Calculated properties

| crystal | symmetry | case | functional | remark | calculated band gap [eV] |
|---|---|---|---|---|---|
| Rh3TeBr7 | P3m1 | - | HSE06 hybrid DFT | - | 2.1 |
| SrNaAs | F-43m, cubic | (110) face, slab thickness = 12.6 Å | HSE06 hybrid DFT | - | 1.4 |
| Ga2HgO4 | Fd-3m, cubic | - | HSE06 hybrid DFT | - | 2.2 |
| Al3PdZr2 | P63/mmc, hexagonal | (10-10) face, slab thickness = 13.9 Å | HSEsol+SOC | - | 0.0 |
| BiSn2Sr2 | Cmmm, orthorhombic | - | r2SCAN meta-GGA | - | 0.0 |
| Pd7MnP2 | I4/mmm, tetragonal | - | r2SCAN meta-GGA | - | 0.0 |
| ZrLa2CaO6 | P21/c, monoclinic | (010) face, slab thickness = 6.0 Å | HSE06 hybrid DFT | - | 4.3 |
| Cu4Zr6ScY | Amm2, orthorhombic | - | DFT (PBEsol) | doubtful: it relaxed to a cell whose proportions differ from the given one's by over 8% | 0.0 |
| Bi2VHf6 | P-62m, hexagonal | - | r2SCAN meta-GGA | - | 0.0 |
| HgF2 | Fm-3m | - | r²SCAN0 | - | 4.0 |
| Ba3As2O8 | R-3m, rhombohedral | - | LDA+U | - | 4.3 |
| PtCuY2Ba2O8 | Pnma, orthorhombic | - | HSE06 hybrid DFT | - | 2.8 |
| VS2 | P42/mnm | - | r2SCAN meta-GGA | - | 0.0 |
| Zn2Ag4Si2Se3S5 | P1, triclinic | +3% [100] uniaxial strain | HSE06 hybrid DFT | - | 2.4 |
| Hg3CdSe2S2 | Cmm2, orthorhombic | - | r2SCAN meta-GGA | - | 0.0 |
| TlRb2Br3 | Immm, orthorhombic | (100) face, slab thickness = 9.5 Å | HSE12 | - | 4.7 |